Simulation summary

We ran DFT (r2SCAN) on MgZnTi2O6 in C2/c and found that its C44 is 60.4 GPa, its C55 is 48.7 GPa, its C66 is 42.6 GPa, its C15 is 21.4 GPa, its C25 is 20.3 GPa and its C35 is 2.3 GPa. When AgGaSiSe$_{4}$ in I$\bar{4}$ is calculated with r2SCAN+rVV10, the C11 is 59.4 GPa, the C12 is 20.7 GPa, the C13 is 35.9 GPa, the C33 is 52.9 GPa, the C44 is 25.4 GPa and the C66 is 19.0 GPa. We ran DFT (r2SCAN) on Na2BeGeO4 in P21/c and found that its C44 is 46.9 GPa, its C55 is 55.7 GPa, its C66 is 57.1 GPa, its C15 is 3.5 GPa, its C25 is -5.0 GPa and its C35 is 8.0 GPa. We ran DFT (r2SCAN) on Eu$_{2}$GeB$_{2}$O$_{8}$ in Pbcn and found that its C44 is 69.3 GPa, its C55 is 69.0 GPa and its C66 is 77.5 GPa. We ran r2SCAN+rVV10 on Hf2CBi2 in R-3m and found that its C11 is 200 GPa, its C12 is 70.0 GPa, its C13 is 14.0 GPa, its C33 is 66.2 GPa, its C44 is 5.4 GPa and its C14 is -3.8 GPa. We ran DFT (r2SCAN) on 6H-ZnS in P6$_{3}$mc and found that its C11 is 129 GPa, its C12 is 59.8 GPa, its C13 is 45.1 GPa, its C33 is 147 GPa and its C44 is 30.6 GPa. We ran DFT (r2SCAN) on Ba$_{3}$Cu$_{4}$As$_{4}$ in C2/m and found that its C44 is 34.6 GPa, its C55 is 28.3 GPa, its C66 is 43.5 GPa, its C15 is -9.8 GPa, its C25 is -3.0 GPa and its C35 is -11.8 GPa. We ran DFT (r2SCAN) on Sr$_{2}$BiRuO$_{6}$ in P2$_{1}$/c and found that its C11 is 197 GPa, its C12 is 127 GPa, its C13 is 89.1 GPa, its C22 is 209 GPa, its C23 is 82.7 GPa and its C33 is 238 GPa.